DFT results

Formula; Space group; Method; Result; experimental value
BiRuF6; R-3, #148; HSE06 with independent particles; "ε∞ (HSE06-IPA) 2.88; HSE06 absorption coefficient at 193 nm 25.92 per μm"; -
calcium carbide-III; -; DFT-r2SCAN; formation enthalpy -0.1 eV/atom; CaC2 (α): formation enthalpy -62.8 kJ/mol (298 K)